formula & space group & system & theory & thermoelectric power (TEP) at 300 K with doping of 1e+18 per cubic centimetre [μV/K] & thermoelectric power (TEP) at 300 K with doping of 1e+19 per cubic centimetre [μV/K] & thermoelectric power (TEP) at 300 K with doping of 1e+20 per cubic centimetre [μV/K] & thermoelectric power (TEP) at 300 K with doping of 1e+21 per cubic centimetre [μV/K] \\
\hline
BaC2 & C2/c & holes & HSE06 with spin–orbit coupling & 771 & 573 & 375 & 182 \\